DFT results

## NiO6SrTe in R3, element: Li
r²SCAN+U results
average binding energy of interstitial Li: 4.07 eV atom⁻¹
mean lithium intercalation potential: 4.07 V
volume increase of the Li-filled structure relative to the unfilled host: 4.7 %
energy above competing phases after full Li insertion: 12 meV per atom
average Li intercalation voltage: 4.07 V

## manganese(IV) oxide in C2/m, element: Li
r²SCAN+U results
average binding energy of interstitial Li: 3.38 eV atom⁻¹
mean lithium intercalation potential: 3.38 V
volume increase of the Li-filled structure relative to the unfilled host: 13.1 %
inserted Li per f.u.: 0.4
energy above competing phases after full Li insertion: 34 meV per atom

## CuNi4O8 in R-3m, element: Li
r²SCAN results
average binding energy of interstitial Li: 3.72 eV atom⁻¹
mean lithium intercalation potential: 3.72 V
volume increase of the Li-filled structure relative to the unfilled host: 1.5 %
inserted Li per f.u.: 1
energy above competing phases after full Li insertion: 46 meV per atom